Calculated properties

## monoclinic RbTl$_{2}$VF$_{6}$ [P2$_{1}$/c, #14]
r²SCAN+U results
vanadium electric field gradient (V$_{zz}$): -9.25 ×10²¹ V/m²
asymmetry parameter of the electric field gradient at V: 0.06
V quadrupolar coupling magnitude: 11.6 MHz
highest V NQR frequency: 2.49 MHz

## C4H4BrN2NaO3 [C2/c]
r²SCAN+rVV10 results
bromine electric field gradient (V$_{zz}$): -6.44 ×10²¹ V/m²
asymmetry parameter of the electric field gradient at Br: 0.63
Br quadrupolar coupling magnitude: 48.1 MHz
highest Br NQR frequency: 25.6 MHz

## Ba2CoNbO6 [I4/mmm]
r²SCAN+U results
barium electric field gradient (V$_{zz}$): -0.86 ×10²¹ V/m²
asymmetry parameter of the electric field gradient at Ba: 0.01
Ba quadrupolar coupling magnitude: 4.88 MHz
highest Ba NQR frequency: 2.44 MHz
cobalt electric field gradient (V$_{zz}$): 11.4 ×10²¹ V/m²
asymmetry parameter of the electric field gradient at Co: 0.00

## Sr2Mg3AgSn4 [P-4m2]
r2SCAN results
strontium electric field gradient (V$_{zz}$): 2.85 ×10²¹ V/m²
asymmetry parameter of the electric field gradient at Sr: 0.04
Sr quadrupolar coupling magnitude: 21.0 MHz
highest Sr NQR frequency: 3.50 MHz
silver electric field gradient (V$_{zz}$): -1.04 ×10²¹ V/m²
asymmetry parameter of the electric field gradient at Ag: 0.00